Simulation summary

## monoclinic NaLiVO2 (Pm, monoclinic)
PET-OMat-S (machine-learned potential) results
conventional cell volume: 65.67 Å³
number of atoms in the cell: 5
volume per atom: 13.13 Å³

## NaCl-type HfC
r²SCAN results
cell volume V (Z = 4): 99.92 Å³